At the PBEsol level, La₂TiFeO₆ in P4/mmm, no. 123 shows a unit cell volume (10 atoms) of 114.2 Å³.
At the r²SCAN+rVV10 level, MgHg₂Cd₈RuS₁₂ in P1, no. 1 shows a unit cell volume (Z = 1) of 590.9 Å³.